Simulation summary

orthorhombic Ni8InSn2 in Immm, No. 71 by r²SCAN → average Bader volume of Ni 12.4 Å3, average Bader volume of In 14.2 Å3, average Bader volume of Sn 17.2 Å3
monoclinic InHgBi2P2 in Pm, No. 6 by SOGGA → DOS within ~0.2 eV of E_F 0.379 states/eV per atom
tetragonal Mg3HfIr4 in P4/mmm, No. 123 by r²SCAN → hafnium 5d density of states at the Fermi energy per eV per hafnium atom 0.33, iridium 5d density of states at the Fermi energy per eV per iridium atom 0.32
hexagonal LuInO3 in P63cm, No. 185 by r²SCAN → electron effective mass in the ab plane 0.36 mₑ, electron effective mass m_e* along the c direction 0.37 mₑ
orthorhombic MnFeCo6B4 in Amm2, No. 38 by r²SCAN → mean interatomic distance between iron and its 15 nearest neighbouring atoms 2.471 angstrom
Ag2As2O7 in C2/c by r²SCAN → average Bader volume of Ag 18.0 Å3, average Bader volume of As 8.0 Å3, average Bader volume of O 15.3 Å3
NbCoCuAl in F-43m by r²SCAN → ε″ (interband, 3 eV) 17, ε″ (interband, 5 eV) 9.9
tetragonal Cs2TlIF2 in P4/mmm, No. 123 by r²SCAN → non-SOC r2SCAN band gap 2.29 eV
MnPd3Sb in P4/mmm by r²SCAN → magnetisation μ_0M 0.59 T, Fermi-level spin polarization -21 %
MgCr2C in P63/mmc, double counting: fixed, bands: pbesol, kelvin: 600 by PBEsol+DMFT at 600 K with a fixed double counting, paramagnetic → DMFT spectral gap in the paramagnetic state 0.0 eV, DMFT mass renormalization 1.47, coefficient of the T-linear electronic heat capacity per formula unit in DMFT 20.1 mJ/(mol K²), max. long-lived local moment m_z (DMFT, PM phase) 0.48 μB, largest DMFT instantaneous local moment m_inst along the spin quantisation axis 2.02 μB
RuPt4 in R-3m by r²SCAN → volume-specific absorption cross-section σ_abs/V of a small sphere in H₂O (400–700 nm) 8.9 μm²/μm³, volume-specific absorption cross-section σ_abs/V of a small sphere in H₂O (700–1350 nm) 1.5 μm²/μm³
triclinic C6H6N2O2Te in P-1, No. 2, (001) plane strained biaxially by -2% by rVV10 → E(ε) − E(0) 0.496 meV/atom, mean biaxial stress (tension positive) -0.337 GPa
triclinic Ge10Si5C in P1, No. 1, neutral Si vacancy defect (site 3 of 5), 32-atom supercell, referenced to the pure elements by DFT-LDA (remark: doubtful: it includes the strain energy of another functional's geometry) → defect formation enthalpy ΔH_f 2.51 eV
InBr2Cl in C2 by r2SCAN+rVV10 → average electron effective mass 0.46 mₑ
tetragonal Zr4RhIr in I422, No. 97 by r²SCAN → product of resistivity and electron mean free path along the least favourable axis 14.1 ×10⁻¹⁶ Ω m²
2H-AgGaO2, (10-10) slab, AgO2-terminated, with 2 Ga beneath, from the bulk band edges by r²SCAN → conduction band minimum below the vacuum level 4.72 eV
Heusler Co2MnGa in Fm-3m, No. 225, gold dissolved at low concentration by r²SCAN (remark: it replaces Co; with a chemical potential of -0.13 eV for the replaced atom) → solution energy relative to the elemental solute 0.01 eV
YAu2Al3 in C2/m by r²SCAN → total DOS at the Fermi energy calculated with SOC 0.31 per eV per atom
triclinic BaGeB2S6 in P1, No. 1 by r²SCAN → Ge quadrupolar coupling constant C_Q (absolute value) 12.8 MHz, highest zero-field quadrupole resonance frequency of the Ge nuclei 1.98 MHz
orthorhombic InGa2As3 in Cmc21, No. 36 by GGA-PBEsol → minimum optical phonon frequency ω_min at the Γ point (imaginary modes negative) 38.55 cm^-1, directionally averaged lattice thermal conductivity κ_L at 300 K 14.61 W m-1 K-1, average κ_L at 300 K (isotopically pure) 14.69 W m-1 K-1
monoclinic ScVTe2O8 in P21/c, No. 14, antisite Te on the Sc sublattice by r2SCAN+rVV10 with HSE06 band edges → FWHM at 300 K of the luminescence from electron capture by a centre of charge +3 0.67 eV
tetragonal AgGaGeS4 in I-4, No. 82 by strained cells' stresses (r2SCAN) → longitudinal elastic modulus (AMSET input) 65 GPa
rhombohedral Sc4AuCuAgCd in R-3m, No. 166, superlattice with a 2 + 2 repeat by WC → calculated E_gap 0.00 eV
monoclinic Ba4Si3Br2 in P21/c, No. 14 by r2SCAN+rVV10 → ΔE(VB1–VB2) 0.00 eV